GaHf$_2$Pt$_2$Sb in I$\bar{4}$2d, electron transport / r2SCAN + spin-orbit coupling (remark: The undoped crystal's own electrons and holes change the coefficient by 10 μV/K or more up to 10¹⁸ per cm³ at 900 K, and the second set's often at heavier doping and lower temperature too. Those values hang on the gap, and on giving electrons and holes the same relaxation time. HSE06 gives these bands a gap of 1.20 eV) / Seebeck coefficient S at T = 600 K and doping concentration 1e+18 cm⁻³ -659 uV/K / Seebeck coefficient S at T = 600 K and doping concentration 1e+19 cm⁻³ -462 uV/K / Seebeck coefficient S at T = 600 K and doping concentration 1e+20 cm⁻³ -271 uV/K / Seebeck coefficient S at T = 600 K and doping concentration 1e+21 cm⁻³ -107 uV/K
RbLi2(BH4)3 in P6222 / r2SCAN / number of electrons in occupied 4p states per Rb atom 6.0 / band center ε_4p − E$_{VBM}$ of occupied Rb states -8.32 eV / number of electrons in occupied 2p states per B atom 2.9 / band center ε_2p − E$_{VBM}$ of occupied B states -0.93 eV / number of electrons in occupied 1s states per H atom 1.0 / band center ε_1s − E$_{VBM}$ of occupied H states -2.15 eV
AlNbPd$_2$ in P4/mmm, at 4 GPa / HSE06 / wavenumber of the lowest-lying optical phonon at the Brillouin zone centre (negative if imaginary) 119.3 cm^-1
C1 Mn2 Si1 in R-3m, rhombohedral, double counting: fixed, bands: r2scan, kelvin: 600 / r2SCAN+DMFT at 600 K with a fixed double counting / relative DMFT spectral weight of the magnetic ions at the poorer gap edge (taken as 0 for no gap or a gap set by a wide band) 0.00 %
Mn$_2$N$_3$Si in Cmc2$_1$, (310) surface plane / r2SCAN / work function 3.83 eV
Pd2O3 in Cmmm / r2SCAN / shear modulus G 48.1 GPa / Young's modulus of elasticity 133 GPa / Poisson ratio 0.39 / crystallographic density D$_x$ 7.62 g/cc / B 194 GPa / A$_U$ 2.3
niobium pentafluoride in Pnma / r2SCAN+rVV10 / number of electrons in occupied 4d states per Nb atom 2.2 / band center ε_4d − E$_{VBM}$ of occupied Nb states -2.85 eV / number of electrons in occupied 2p states per F atom 5.4 / band center ε_2p − E$_{VBM}$ of occupied F states -1.43 eV
CdCsRbSnTe$_4$ in I222 / Boltzmann equation in r2SCAN+rVV10 / fractional contribution of intermode tunnelling to κ$_{ph}$ at T = 300 K from the phonon Boltzmann equation in r2SCAN 8.61 % / ratio of largest to smallest principal lattice thermal conductivity at 300 K from the phonon Boltzmann equation at the r²SCAN level 1.89 / 300 K lattice thermal conductivity (LTC) in the lowest-κ direction from r2SCAN Boltzmann transport calculations 0.64 W/(m·K) / average frequency-normalised phonon linewidth at 300 K (Boltzmann transport, r2SCAN) 2.63 % / mean phonon thermal conductivity κ$_{ph}$ at 300 K calculated using r2SCAN with van der Waals corrections 0.84 W/(m·K)
AuLa$_2$Sn$_8$ in P4/mmm / r2SCAN / plasma frequency ω$_p$ 4.84 eV / v$_F$,rms 7.11 ×10⁵ m/s / resistivity–mean free path product (ρλ) 16.1 ×10⁻¹⁶ Ω m² / minimum unscreened plasma frequency 4.43 eV / ω$_p$,max 5.03 eV / product of resistivity and electron mean free path along the most favourable axis 15.6 ×10⁻¹⁶ Ω m²
Au$_2$CuHfSc$_2$Zn$_3$ in Amm2 / r2SCAN / lightness in the CIE L*a*b* color space 81 / CIE 1976 a* coordinate 1 / CIELAB b* 4 / C*$_{ab}$ 4
Fe$_6$IrSi in R$\bar{3}$m, on the lattice of Fe6IrGa / HSE12 / net magnetic moment μ 2.40 μ_B/atom
SrAlGaSe4 in Ama2 / r2SCAN / static ε$_r$ 9.3
Ba$_2$ClP$_7$ in P2$_1$/m / r2SCAN+rVV10 / b-axis hole effective mass 0.22 mₑ / hole mass 4° off the a-axis 2.7 mₑ / m$_h$* (4° from c*) 25 mₑ
As$_3$Ti$_4$ in I$\bar{4}$3d / PBEsol / net magnetic moment μ 0.00 μ_B/atom
Cs2BaO2 in R-3m / r2SCAN+rVV10 / net magnetic moment μ 0.00 μ_B/atom
LaRh2Zn2 in I4/mmm / r2SCAN / lightness in the CIE L*a*b* color space 80 / CIE 1976 a* coordinate -3 / CIELAB b* 6 / C*$_{ab}$ 6
In$_3$S$_4$ in R$\bar{3}$m / r2SCAN+rVV10 / shear modulus G 21.5 GPa / Young's modulus of elasticity 55.5 GPa / Poisson ratio 0.29 / crystallographic density D$_x$ 5.05 g/cc / B 39.2 GPa / A$_U$ 1.4
Co$_2$CuFe$_2$Pt$_4$ in C2/m / EAM (force field) / bulk elastic modulus 206 GPa
GaAlNAs in P2221 / PBEsol / wavenumber of the lowest-lying optical phonon at the Brillouin zone centre (negative if imaginary) 90.75 cm^-1 / electron-phonon coupling constant λ 0.460 / electron mean free path (EMFP) at 300 K 8.886 nm
Cu$_2$GaInO$_4$ in P$\bar{3}$m1 / r2SCAN (remark: without LO-TO splitting) / highest-frequency Γ mode without LO–TO splitting 739 cm^-1
C$_4$H$_{15}$N$_5$O$_5$S in P$\bar{1}$ / r2SCAN+rVV10 / electric field gradient (EFG) V$_{zz}$ at sulfur nuclei 0.47 ×10²¹ V/m² / (V$_{xx}$ − V$_{yy}$)/V$_{zz}$ at the S site 0.27 / S quadrupolar coupling constant C$_Q$ (absolute value) 0.784 MHz / highest ν$_{NQR}$(S) 0.397 MHz
Mo$_{0.143}$Zr$_{0.857}$S$_2$ in P$\bar{3}$m1, random substitutional alloy / r2SCAN+rVV10 / cell volume per atom 22.3 Å³/atom
Al$_2$B$_{28}$Zn in P1, electron transport / r2SCAN + spin-orbit coupling (remark: The undoped crystal's own electrons and holes change the coefficient by 10 μV/K or more up to 10¹⁹ per cm³ at 900 K, and the second set's often at heavier doping and lower temperature too. Those values hang on the gap, and on giving electrons and holes the same relaxation time. r2SCAN usually makes a gap too narrow. HSE06 gives these bands a gap of 1.27 eV) / Seebeck coefficient S at T = 900 K and doping concentration 1e+18 cm⁻³ -174 uV/K / Seebeck coefficient S at T = 900 K and doping concentration 1e+19 cm⁻³ -448 uV/K / Seebeck coefficient S at T = 900 K and doping concentration 1e+20 cm⁻³ -288 uV/K / Seebeck coefficient S at T = 900 K and doping concentration 1e+21 cm⁻³ -90 uV/K
MnO$_6$Pt$_3$ in Cmmm / r2SCAN+U / net magnetic moment μ 0.00 μ_B/atom